Computed values

With r²SCAN with HSE06 band edges, we obtain for the O self-interstitial in Ba3(AsO4)2 (R-3m) (remark: further charges may be stable) a transition level above valence band (+2/+1) of 0.67 eV, a transition level below conduction band (+2/+1) of 5.61 eV, a transition level above valence band (+1/0) of 1.47 eV and a transition level below conduction band (+1/0) of 4.81 eV.

With r²SCAN, we obtain for Sm2Zn17 intermetallic (P63/mmc) a mean Bader basin volume (Sm) of 19.3 Å³ and a mean Bader basin volume (Zn) of 15.2 Å³.

Calculations on La3YS4 (lanthanum yttrium sulfide) (C2/m) with r²SCAN yield an elastic constant (C11) of 124 GPa, an elastic constant (C12) of 80.5 GPa, an elastic constant (C13) of 57.1 GPa, an elastic constant (C22) of 139 GPa, an elastic constant (C23) of 38.9 GPa and an elastic constant (C33) of 167 GPa.

With r²SCAN, we obtain for Co2PdP (cobalt palladium phosphide) (Cmcm) a mean Bader basin volume (Co) of 10.1 Å³, a mean Bader basin volume (Pd) of 15.1 Å³ and a mean Bader basin volume (P) of 12.1 Å³.

With r²SCAN, we obtain for Ta3V8Al (P3m1) a states at the Fermi level of 1.07 per eV per atom.

With HSE06+SOC, we obtain for holes in In2GeS4 (Pnma) a highest power factor over relaxation time (with a coefficient of at least 100 microvolt per K, 300 K) of 6.0 ×10¹⁰ W/(m K² s).

With r²SCAN, we obtain for La2Pd4CuZn3 (P-4m2) a plasma frequency of 4.15 eV, a rms Fermi velocity of 5.24 ×10⁵ m/s, a resistivity times mean free path of 16.3 ×10⁻¹⁶ Ω m², a lowest plasma frequency of 3.78 eV, a highest plasma frequency of 4.32 eV and a resistivity times mean free path along best axis of 15.3 ×10⁻¹⁶ Ω m².

With EV93, we obtain for Na3HF2 (Immm) a mean electronic relative permittivity of 2.048 and a long-wavelength refractive index (mean over directions) of 1.431.